Computed values

[DFT-r2SCAN] Ti3Nb3Ir2 in Pmm2: unit-cell volume (Z = 1) = 130.4 Å³, volume per atom = 16.31 Å³
[MACE-MPA-0 (machine-learned potential)] tetragonal AgNi₂VS₄ in P4̄2m: unit cell volume (8 atoms) = 168.1 Å³, volume per atom = 21.02 Å³
[DFT-r2SCAN] IrSn2 in Fm-3m: unit cell volume = 259.0 Å³, number of formula units Z = 4
[PET-OMAD-S+D3(BJ) (machine-learned potential)] monoclinic cobalt(III) phosphate in C2/m: cell volume (Z = 2) = 111.6 Å³
[PET-OMat-S (machine-learned potential)] RhCu2Al in P4mm: unit cell volume (4 atoms) = 51.55 Å³
[DFT-r2SCAN] monoclinic YZn₄Ge₂ in C2/m: unit-cell volume = 1009 Å³, number of atoms in the cell = 56
[SevenNet-l3i5 (machine-learned potential)] cubic LiPt in Pm3̄m: unit cell volume (Z = 1) = 25.33 Å³
[DFT-PBEsol] HfTiS4 in P-4m2: volume of the unit cell (6 atoms) = 111.7 Å³, volume per atom = 18.62 Å³